Formula & Space group & Case & Theory & Remark & E$_{f}$ [eV/atom] \\
\hline
Rb2Ni9In7 & P-3m1 & - & r2SCAN+rVV10 & - & -0.13 \\
V$_{2}$SF$_{4}$ & No. 129 & - & r2SCAN meta-GGA & - & -2.62 \\
ordered CdSe$_{0.125}$Te$_{0.875}$ & No. 160 & - & r2SCAN+D4 & doubtful: it includes the strain energy of another functional's geometry & -0.56 \\
TiRuCu & I4mm & - & RPA@r2SCAN & - & -0.24 \\
Au$_{10}$Ag$_{2}$Ca & No. 69 & - & r2SCAN meta-GGA & - & -0.18 \\
SnAu$_{3}$Ba$_{2}$Ge$_{4}$ & No. 115 & - & r2SCAN meta-GGA & - & -0.49 \\
Rb2KRhCl6 & P-3m1 & - & vdW-DF-cx & doubtful: it includes the strain energy of another functional's geometry & -1.59 \\
AlLiCs$_{2}$F$_{6}$ & No. 225 & - & r2SCAN meta-GGA & - & -3.38 \\
PbMgAsP & No. 24 & - & r2SCAN+D3(BJ) & doubtful: it includes the strain energy of another functional's geometry & -0.22 \\
Co$_{1.5}$Rh$_{0.5}$Si & No. 62 & chemically disordered alloy & r2SCAN meta-GGA & - & -0.40 \\
SnCu$_{2}$Cs$_{2}$Se$_{2}$S$_{2}$ & No. 46 & - & r2SCAN+rVV10 & - & -0.82 \\
Zr2NiPt & P21/m & - & r2SCAN meta-GGA & - & -0.83 \\